Calculated properties

| Compound | Symmetry | Method | Result |
|---|---|---|---|
| Y2Nb4Al3C3 | No. 15 | DFT-r2SCAN | volume of the unit cell 777.6 Å³; number of atoms in the cell 48 |
| IrPdGe | No. 129 | DFT-PBE | volume of the unit cell 96.15 Å³; number of atoms in the cell 6; volume per atom 16.03 Å³ |
| Y6RhSb2 | No. 189 | r²SCAN+rVV10 | volume of the unit cell 243.5 Å³; number of formula units Z 1 |
| Ba2Ag5BiTe6 | C2/m | r²SCAN+rVV10 | volume of the unit cell (Z = 2) 845.6 Å³ |
| Cs2PdF3Cl | No. 38 | DFT-r2SCAN | volume of the unit cell 366.4 Å³; number of formula units Z 2 |
| Pd5AlP | No. 123 | DFT-r2SCAN | volume of the unit cell 102.6 Å³; number of formula units Z 1 |
| Al5GaN6 | No. 156 | DFT-PBEsol | volume of the unit cell 127.4 Å³; number of atoms in the cell 12 |
| YCuSe2 | No. 156 | DFT-r2SCAN | volume of the unit cell (4 atoms) 92.32 Å³; volume per atom 23.08 Å³ |
| GdY3Sc4O12 | No. 6 | SevenNet-0 (machine-learned potential) | volume of the unit cell 252.7 Å³; number of formula units Z 1 |
| SnSi2Ge | No. 8 | GFN1-xTB (tight binding) | volume of the unit cell 397.3 Å³; number of formula units Z 4 |
| fluorite-type strontium difluoride | - | PBEsol+D3(BJ) | volume of the unit cell (Z = 4) 188.2 Å³ |
| TiV2Ge2 | No. 127 | DFT-r2SCAN | volume of the unit cell 145.4 Å³; number of atoms in the cell 10 |